Computed values

monoclinic AgSb₂S₄ (C2/c); r2SCAN meta-GGA; mean energy of the filled sulfur 3p states measured from the Fermi level: -3.15 eV
monoclinic Ge₃Se₂S (C2/m); r2SCAN meta-GGA; mean energy of the filled sulfur 3p states measured from the Fermi level: -4.24 eV
trigonal Y₃AsP₂ (P-3m1); r2SCAN meta-GGA; mean energy of the filled phosphorus 3p states measured from the Fermi level: -2.28 eV
triclinic Hg₂TaV₂S₆ (P-1); r2SCAN+rVV10; mean energy of the filled sulfur 3p states measured from the Fermi level: -3.56 eV
tetragonal Y₃CBi (P4/mbm); r2SCAN meta-GGA; mean energy of the filled bismuth 6p states measured from the Fermi level: -3.54 eV
SrAgTe2S4 (I-42m); r2SCAN meta-GGA; mean energy of the filled sulfur 3p states measured from the Fermi level: -3.07 eV
orthorhombic BaInSb (Pnma); r2SCAN+rVV10; mean energy of the filled antimony 5s states measured from the Fermi level: -9.19 eV; number of 5p electrons per antimony atom in filled states: 4.3; mean energy of the filled antimony 5p states measured from the Fermi level: -2.15 eV